We ran DFT (PBEsol) on Ti2NiPtGe2 (P-4m2, tetragonal) and found that its cell volume is 95.76 Å³ and its number of atoms in the cell is 6.

We ran r²SCAN+rVV10 on K2Ag2TeSe4 (C2/m) and found that its cell volume is 473.0 Å³, its number of formula units Z is 2 and its volume per atom is 26.28 Å³.

We ran r2SCAN meta-GGA on ThCuGa (P63mc, hexagonal) and found that its cell volume is 125.6 Å³ and its number of formula units Z is 2.

When Hf3RuOs2 (Cmmm) is calculated with r2SCAN meta-GGA, the cell volume is 203.5 Å³ and the number of formula units Z is 2.

We ran DFT (PBE) on Cd3Hg3Be5ZnS12 (P31m, trigonal) and found that its cell volume (24 atoms) is 492.5 Å³ and its volume per atom is 20.52 Å³.

We ran PET-OMat-S (machine-learned potential) on ZrAu2Al2 (P4/nmm, tetragonal) and found that its cell volume (Z = 2) is 185.0 Å³ and its volume per atom is 18.50 Å³.

When tetragonal LiYO2 (I41/amd) is calculated with mBEEF, the cell volume (Z = 4) is 205.7 Å³.

When GeSc2Te4 (Cmme, orthorhombic) is calculated with DFT (PBEsol), the cell volume is 782.9 Å³ and the number of formula units Z is 4.

When PbHg2SeTe2 (Cm, monoclinic) is calculated with PET-OMAD-S (machine-learned potential), the cell volume is 421.6 Å³ and the number of formula units Z is 2.

We ran PBE+D3(BJ) on KCl and found that its cell volume (8 atoms) is 247.8 Å³ and its volume per atom is 30.97 Å³.

When Rb2CaCdF6 (Fm-3m, cubic) is calculated with r²SCAN+D3(BJ), the cell volume (Z = 4) is 688.4 Å³.

When α-cristobalite SiO2 is calculated with DFT (PBE), the cell volume (12 atoms) is 184.4 Å³ and the volume per atom is 15.36 Å³.

When Ca3Fe2O5Br2 (Fmm2) is calculated with r2SCAN meta-GGA, the cell volume (48 atoms) is 769.0 Å³.

We ran r2SCAN meta-GGA on MnTa4N5 (Cmcm, orthorhombic) and found that its cell volume (Z = 4) is 421.2 Å³ and its volume per atom is 10.53 Å³.

We ran r2SCAN meta-GGA on TaMoB (Cmcm, orthorhombic) and found that its cell volume is 153.7 Å³, its number of atoms in the cell is 12 and its volume per atom is 12.81 Å³.

We ran DFT (PBEsol) on NbMoCuAl5 (Pmm2) and found that its cell volume is 118.5 Å³, its number of formula units Z is 1 and its volume per atom is 14.81 Å³.